Calculated properties

With r2SCAN, we obtain for filled beta-Mn-type Mo3Pd2N a plasma energy of 1.5 eV, a root mean square Fermi speed of 0.21 ×10⁶ m/s, a states of both spins at Fermi level of 0.25 per eV per atom, an electron phonon coupling lambda of 0.26, a transport electron phonon coupling of 0.25 and a phonon energy below which half of the transport coupling lies of 21 meV.
With PBEsol+SOC, we obtain for La3 Ni1 Pd2 Sn3 (P-62m, hexagonal) a plasma energy of 2.0 eV, a root mean square Fermi speed of 0.37 ×10⁶ m/s, a states of both spins at Fermi level of 0.24 per eV per atom, an electron phonon coupling lambda of 0.14, a transport electron phonon coupling of 0.14 and a phonon energy below which half of the transport coupling lies of 12 meV.
Calculations on MoPt2-type WPt2 with r2SCAN yield a plasma energy of 6.1 eV, a root mean square Fermi speed of 0.62 ×10⁶ m/s, a states of both spins at Fermi level of 0.57 per eV per atom, an electron phonon coupling lambda of 0.52, a transport electron phonon coupling of 0.64 and a phonon energy below which half of the transport coupling lies of 15 meV.
Calculations on Y3Ru (Pnma) with r2SCAN yield a plasma energy (a) of 1.7 eV, a plasma energy (b) of 2.0 eV and a plasma energy (c) of 1.9 eV.
With PBEsol+SOC, we obtain for Ru3 Ta1 (P-6m2, hexagonal) a plasma energy of 6.0 eV, a root mean square Fermi speed of 0.48 ×10⁶ m/s, a coupling weighted logarithmic mean phonon energy of 16 meV, a coupling weighted root mean square phonon energy of 19 meV, a lambda times mean square phonon energy of 240 meV² and a phonon energy below which half of lambda lies of 18 meV.
With r2SCAN, we obtain for alpha-Ta2C a plasma energy of 3.8 eV, a root mean square Fermi speed of 0.61 ×10⁶ m/s, a coupling weighted logarithmic mean phonon energy of 20 meV, a coupling weighted root mean square phonon energy of 36 meV, a lambda times mean square phonon energy of 250 meV² and a phonon energy below which half of lambda lies of 18 meV.
Calculations on Au4 La1 Pd1 (P-6m2, hexagonal) with r2SCAN yield a plasma energy (a) of 3.8 eV and a plasma energy (c) of 6.0 eV.
With r2SCAN, we obtain for Au1 Mg3 Pt2 (P4/mmm, tetragonal) a plasma energy of 6.7 eV, a root mean square Fermi speed of 1.08 ×10⁶ m/s, a states of both spins at Fermi level of 0.24 per eV per atom, an electron phonon coupling lambda of 0.22, a transport electron phonon coupling of 0.22 and a phonon energy below which half of the transport coupling lies of 8.3 meV.